Task: estimate the r²SCAN+SOC result for CB electrons in tetrasodium silicate in P-1.
Answer: thermoelectric power (TEP) at 600 K with doping of 1e+18 per cubic centimetre -489 μV/K, thermoelectric power (TEP) at 600 K with doping of 1e+19 per cubic centimetre -293 μV/K and thermoelectric power (TEP) at 600 K with doping of 1e+20 per cubic centimetre -120 μV/K

Q: What does HSE06+SOC give for holes in ZnBeS2 in P-4m2?
A: The thermoelectric power (TEP) at 600 K with doping of 1e+18 per cubic centimetre is 631 μV/K, the thermoelectric power (TEP) at 600 K with doping of 1e+19 per cubic centimetre is 434 μV/K, the thermoelectric power (TEP) at 600 K with doping of 1e+20 per cubic centimetre is 245 μV/K and the thermoelectric power (TEP) at 600 K with doping of 1e+21 per cubic centimetre is 105 μV/K.